Simulation summary

[PBEsol] cubic barium plumbate: unit cell volume = 79.12 Å³, number of atoms in the cell = 5, volume per atom = 15.82 Å³
[r2SCAN+U] SrMnF6 (P-31c, No. 163): unit cell volume = 231.7 Å³, number of atoms in the cell = 16
[r²SCAN] Na2AgNbO4 (I-42m): unit cell volume (Z = 2) = 253.9 Å³
[r²SCAN] Zr2NbCdB4 (P-6m2, No. 187): unit cell volume = 103.1 Å³, number of atoms in the cell = 8
[r²SCAN] CaMgB6O8(OH)6·3H2O (P2/c, No. 13): unit cell volume (Z = 2) = 626.8 Å³, volume per atom = 8.470 Å³
[rev-vdW-DF2] WMoO6 (P21/m, No. 11): unit cell volume = 203.9 Å³, number of atoms in the cell = 16
[r²SCAN] Nb2VRu5 (Pbam, No. 55): unit cell volume = 233.6 Å³, number of atoms in the cell = 16
[HSE06] Ba11W4O23 (P1, No. 1): unit cell volume = 1308 Å³, number of atoms in the cell = 76